{"formula": "orthorhombic Ca₃Pt₃Ga₈", "sg": "Immm, orthorhombic", "xc": "DFT-r2SCAN", "nearest neighbours (Pt–Ga) [Å]": 2.53, "nearest neighbours (Ca–Pt) [Å]": 3.01, "nearest neighbours (Ca–Ga) [Å]": 3.07}
{"formula": "trigonal Ba₂CaTe₃", "sg": "P3̄m1, trigonal", "xc": "r²SCAN+rVV10 and r²SCAN", "electron Frohlich coupling": 1.50, "electron polaron binding [meV]": 31, "electron polaron mass [m_e]": 0.51, "hole Frohlich coupling": 1.58, "hole polaron binding [meV]": 33, "hole polaron mass [m_e]": 0.61}